DFT (r2SCAN) predicts that CoTi4S8 (C2/m) has a states at the Fermi level per eV per atom of its element (Co 3d) of 0.26, a states at the Fermi level per eV per atom of its element (Ti 3d) of 0.72 and a states at the Fermi level per eV per atom of its element (S 3p) of 0.073.
DFT (r2SCAN) gives Au$_2$Sb (No. 194) a resistivity at 300 K of 17.3 μΩ cm.
DFT (r2SCAN) predicts that Y2Hf3Zn2 (R3m) has a states at Fermi level with spin-orbit coupling of 0.54 per eV per atom and a cohesive energy with spin-orbit coupling of 4.30 eV/atom.
DFT (r2SCAN) gives Sr2InIrO6 (P21/c) a bulk modulus of 158 GPa.
r2SCAN+rVV10 predicts that Pm-3m BaMoO3(100) on I4/mmm SrO2(001) (remark: this method failed a lab check: work of separation) has a work of separation of 3.31 J/m².
r2SCAN+rVV10 gives SrCaAs2 (P-62m) a mean Bader basin volume (Sr) of 20.4 Å³, a mean Bader basin volume (Ca) of 15.2 Å³ and a mean Bader basin volume (As) of 38.8 Å³.
DFT-PBEsol gives the (11$\bar{2}$0) face of InAlPSb (No. 160) (8.4 Å film) a surface electron affinity of 4.09 eV.
r2SCAN+rVV10 gives Ba2MgS3 (Pnma) a rms displacement along one axis at 298 K (Ba) of 0.098 Å, a rms displacement along one axis at 298 K (Mg) of 0.099 Å and a rms displacement along one axis at 298 K (S) of 0.100 Å.
hybrid DFT (HSE06) gives ZnInAsTe (No. 160) a calculated band gap of 0.91 eV.
DFT (r2SCAN) predicts that In4Ga5Sn (P4/nmm) has a states at the Fermi level per eV per atom of its element (In 5s) of 0.12, a states at the Fermi level per eV per atom of its element (In 5p) of 0.27, a states at the Fermi level per eV per atom of its element (Ga 4s) of 0.096, a states at the Fermi level per eV per atom of its element (Ga 4p) of 0.25, a states at the Fermi level per eV per atom of its element (Sn 5s) of 0.044 and a states at the Fermi level per eV per atom of its element (Sn 5p) of 0.80.
DFT (r2SCAN) predicts that PdCuZn6 (C2/m) has a reflectance (450 nm) of 59 %, a reflectance (550 nm) of 65 %, a reflectance (633 nm) of 72 % and a reflectance (650 nm) of 73 %.
DFT (r2SCAN) gives Ni$_2$Pt$_3$ (No. 139) a largest atomic moment of 1.02 μB, a magnetisation of 0.51 T, a size of the spin polarisation at Fermi level of 59 % and a lead of parallel spins over the best other order of 13 meV per magnetic atom.